Compound & Space group & Theory & Remark & Total spin moment [μB/formula unit] \\
\hline
hexagonal PdTl intermetallic & P6/mmm & DFT-PBEsol & - & 0.00 \\
tetragonal Cs$_{2}$SrU$_{2}$O$_{7}$ (cesium strontium uranium oxide) & I4/mmm & r2SCAN+U & - & 0.00 \\
orthorhombic TaO$_{2}$Cl$_{2}$ & Cmmm & r2SCAN+rVV10 & - & 0.00 \\
monoclinic HgPtSeS & Cm & DFT-HSE06 & - & 0.00 \\
monoclinic Pd$_{3}$Fe$_{7}$ intermetallic & C2/m & DFT-PBEsol & - & 19.74 \\
monoclinic HfVS$_{4}$ (hafnium vanadium sulfide) & C2/m & r2SCAN+D3(BJ) & - & 1.00 \\
tetragonal Hf$_{2}$Ir$_{2}$Co$_{2}$InGa & I-4 & HLE17 & another spin order may be lower & 2.24 \\
orthorhombic NbWV$_{2}$O$_{8}$ (niobium tungsten vanadium oxide) & Cmm2 & WC & another spin order may be lower & 2.6 \\
monoclinic Ba$_{4}$GaO (barium gallium oxide) & P2$_{1}$/m & DFT-r2SCAN & the magnetic order is undecided & 0.00 \\
rhombohedral LaFeO$_{3}$ & - & r2SCAN+U+rVV10 & - & 0.00 \\
BaRuIrO6 & P312 & DFT-r2SCAN & - & 0.00 \\
cubic SrAgH$_{3}$ (strontium silver hydride) & Pm-3m & DFT-r2SCAN & - & 0.00 \\
monoclinic AgW$_{23}$N$_{48}$ (silver tungsten nitride) & C2 & DFT-r2SCAN & - & 5.00 \\
hexagonal TmPtP (thulium platinum phosphide) & P-6m2 & OFR2 & other calculations of this phase find no net moment & 1.48 \\
monoclinic ZnCrF$_{5}$ (zinc chromium fluoride) & C2/c & r2SCAN+U & - & 0.00 \\
Mn2Ni4CdSi & R-3m & optB88-vdW & another spin order may be lower & 7.64 \\
orthorhombic MgV$_{2}$O$_{5}$ (magnesium vanadium oxide) & Cmcm & DFT (LDA) & other calculations of this phase find no net moment & 2.0 \\
tetragonal Hf$_{5}$Ru$_{11}$B$_{4}$ (hafnium ruthenium boride) & P4/m & DFT-r2SCAN & - & 0.00 \\
monoclinic CoCuAuAgSn$_{4}$ & Cm & DFT-PBEsol & - & 0.20 \\
cubic Sc$_{31}$TaAg$_{32}$ intermetallic & Im-3m & DFT-PBEsol & the magnetic order is undecided & 0.00 \\
γ-Bi$_{2}$MoO$_{6}$ & - & DFT-r2SCAN & - & 0.00 \\
rhombohedral Pb$_{2}$MgWO$_{6}$ (lead magnesium tungsten oxide) & R3 & DFT-HSE06 & - & 0.00 \\
orthorhombic Fe$_{2}$CoPt$_{5}$ intermetallic & Pbam & DFT-r2SCAN & - & 10.74 \\
hexagonal Ni$_{2}$CoPd intermetallic & P-6m2 & rSCAN & another spin order may be lower & 3.69 \\